With r2SCAN, we obtain for orthorhombic AgMnCrS$_{4}$ [#74] (remark: may be too low, without LO-TO splitting) a highest phonon frequency of 382 cm-1.
With r2SCAN, we obtain for monoclinic Na$_{3}$NpO$_{4}$(OH)$_{2}$·2H$_{2}$O [#14] a highest phonon frequency of 3493 cm-1, a highest longitudinal phonon frequency at gamma of 3493 cm-1, a mean phonon frequency of 764 cm-1, a Debye temperature of the mean phonon frequency of 1466 K, a widest phonon gap of 1266 cm-1 and a zero point energy of 142.2 meV/atom.
Calculations on monoclinic SiSeS [#12] with r2SCAN+rVV10 yield a highest phonon frequency of 588 cm-1 and a highest longitudinal phonon frequency at gamma of 584 cm-1.
With r2SCAN, we obtain for orthorhombic CsP$_{4}$N$_{7}$ [#62] a highest phonon frequency of 1373 cm-1, a highest longitudinal phonon frequency at gamma of 1373 cm-1, a mean phonon frequency of 584 cm-1, a Debye temperature of the mean phonon frequency of 1120 K, a widest phonon gap of 184 cm-1 and a zero point energy of 108.6 meV/atom.
With r2SCAN, we obtain for Co2HfAl [Fm-3m] a highest phonon frequency of 346 cm-1, a mean phonon frequency of 213 cm-1, a Debye temperature of the mean phonon frequency of 408 K, a widest phonon gap of 61 cm-1, a zero point energy of 39.6 meV/atom and an isochoric specific heat at 298 K of 0.281 J/(g K).
With r2SCAN+rVV10, we obtain for tetragonal CaSbSe$_{2}$F [#129] (remark: may be too low, without LO-TO splitting) a highest phonon frequency of 351 cm-1.
With r2SCAN, we obtain for monoclinic La$_{3}$CuO$_{6}$ [#10] a highest phonon frequency of 634 cm-1, a highest longitudinal phonon frequency at gamma of 634 cm-1, a mean phonon frequency of 293 cm-1, a Debye temperature of the mean phonon frequency of 563 K, a widest phonon gap of 0 cm-1 and a zero point energy of 54.6 meV/atom.
With r2SCAN, we obtain for Sc2MoO6 [P42/mnm] a highest phonon frequency of 832 cm-1, a mean phonon frequency of 372 cm-1, a Debye temperature of the mean phonon frequency of 713 K, a widest phonon gap of 23 cm-1, a zero point energy of 69.1 meV/atom and an isochoric specific heat at 298 K of 0.601 J/(g K).